Task: estimate the r2SCAN result for BiMgVO5 (P21/c) (at 300 K).
Answer: κ$_{L}$ along a in a single 100 nm grain 2.0 W/mK, lattice thermal conductivity along the b axis within a single 100 nm grain 1.9 W/mK and phonon thermal conductivity in the c direction inside one 100 nm grain 2.2 W/mK

Task: estimate the r2SCAN+U result for Ca(VO)$_{2}$(PO$_{4}$)$_{2}$ (Fdd2) (at 600 kelvin).
Answer: κ$_{L}$ along a in a single 100 nm grain 1.9 W/mK, lattice thermal conductivity along the b axis within a single 100 nm grain 1.7 W/mK and phonon thermal conductivity in the c direction inside one 100 nm grain 2.5 W/mK